DFT results

formula	symmetry	functional	result
monoclinic PdB	P2/m, monoclinic	r2SCAN	unit cell volume 180.2 Å³; number of formula units Z 8
orthorhombic Pt₄MoZr	Pmmm, orthorhombic	PBEsol	volume of the conventional unit cell 94.25 Å³; number of atoms in the cell 6
rhombohedral HgNaF₃	R3c, rhombohedral	B3PW91	volume of the unit cell (hexagonal axes, 30 atoms) 464.6 Å³
tetragonal Ti₂MgSi₂	P4/mbm, tetragonal	r2SCAN	cell volume (Z = 2) 157.9 Å³
In2PSb	Pmc21	PET-MAD-S 1.6 (machine-learned potential)	volume of the unit cell 240.2 Å³; number of formula units Z 2
tetragonal CoNb₈	I4/mmm, tetragonal	PET-OMat-S (machine-learned potential)	unit cell volume 314.2 Å³; number of formula units Z 2
tetragonal CuNaRbBr₄	I4̄m2, tetragonal	r2SCAN	unit cell volume (14 atoms) 510.4 Å³
CuAg2Al3S6	C2	TM	volume of the unit cell 476.7 Å³; number of formula units Z 2
BaTiIrIn	F-43m	N12	cell volume (16 atoms) 333.7 Å³
alpha-Sn	Fd3̄m, cubic	PBE	cell volume (8 atoms) 294.7 Å³
orthorhombic PbLi₂GeSe₂S₂	Fmm2, orthorhombic	MS0	unit cell volume (32 atoms) 719.4 Å³; volume per atom 22.48 Å³
rhombohedral Li₆BN₃	R3̄c, rhombohedral	PBE	cell volume V (hexagonal axes) 490.8 Å³; number of atoms in the cell 60; volume per atom 8.180 Å³